Task: estimate the DFT-r2SCAN result for La3Co2Ga2N3 (space group I4/mmm).
Answer: magnetic moment 0.0 μ_B/atom

Q: What does r2SCAN+rVV10 give for a film of Bi (0001) on RbLuO2 (10-14) (remark: this method failed a lab check: work of separation)?
A: The ideal work of separation (W_sep) is 0.344 J m⁻².

Q: What does r2SCAN+rVV10 give for melt-quenched amorphous HfTiOx (Hf:Ti = 86:14) (remark: a learned potential made the glass)?
A: The ε_∞ is 4.62 and the static dielectric constant is 21.4.

Q: What does r2SCAN+rVV10 with HSE06 band edges give for NdPt2 (100) on TiO2 (112) [I41/amd] (remark: this method failed a lab check: a barrier's change between two metals on one substrate; 4f levels left out)?
A: The Schottky barrier height for electrons is 0.113 eV and the Schottky barrier height for holes is 3.48 eV.